DFT results

1. Pd2Fe (space group P-3m1): rVV10 net moment per formula unit 3.62 μB
2. VMoSe4 (space group P-6m2): rev-vdW-DF2 magnetic moment 0.80 μB per formula unit